First-principles data

| Formula | Space group | System | Theory | Remark | Result |
|---|---|---|---|---|---|
| orthorhombic NbSi | Pnma | - | PBEsol | - | electronic density of states near the Fermi level (within about 0.2 eV) 0.558 states/eV per atom; total-energy difference E − E_Cmcm 15.44 meV per atom |
| monoclinic Cu₈K₃S₆ | C2/m | - | r2SCAN | - | incompressibility 44 GPa |
| cubic GaIrTaLi | F-43m | - | r2SCAN | - | E_above_hull 0.0 meV per atom; cohesive energy 5.53 eV/atom; theoretical density 13.05 g/cm^3; ΔEf with SOC -0.660 eV/atom |
| C12H16N3O2 | C2/c | - | HSE06 | - | calculated direct band gap 2.93 eV |
| TiRh4Al5 | P4/mmm | neutral Al vacancy (site 2 of 3), 40-atom cell, from the pure elements | MACE-MPA-0 (machine-learned potential) | - | energy of formation 2.69 eV |
| hexagonal Ti₂Se | P6₃/mmc | lattice fixed to that of Hf₂Se | CHGNet 0.3.0 (machine-learned potential) | - | wavenumber of the lowest-lying optical phonon at the Brillouin zone centre (negative if imaginary) 23.65 cm-1 |
| monoclinic Tl₂Ni(SO₄)₂·6H₂O | P2₁/c | - | r²SCAN+U | - | me* at 8° from [10−1] 5.1 mₑ; electron mass parallel to the b-axis 6.0 mₑ; effective electron mass at 21° to the a* axis 15 mₑ |
| SnNb2O6 | C2/c | - | r²SCAN+D3 | - | E_f -2.60 eV/atom |
| cubic In₇PtGeO₈ | F-43m | - | r2SCAN | - | average QTAIM atomic volume of Pt 26.6 Å³; average QTAIM atomic volume of In 17.3 Å³; average QTAIM atomic volume of Ge 7.9 Å³; average QTAIM atomic volume of O 13.9 Å³ |
| Ti4WAu3 | P4/mmm | - | r2SCAN | - | ⟨ε2^inter⟩ (800–2500 nm) 35 |
| orthorhombic Al₄CuPdLa₂ | Amm2 | - | PET-MAD-S 1.6 (machine-learned potential) | - | wavenumber of the lowest-lying optical phonon at the Brillouin zone centre (negative if imaginary) 79.00 cm-1 |
| tetragonal Ga₄Sb₃As | I-42m | native Sb interstitial | r²SCAN+rVV10 with HSE06 band edges | further charges may be stable | (−1/+1) CTL above the VBM 0.46 eV; (−1/+1) CTL below the CBM 0.41 eV |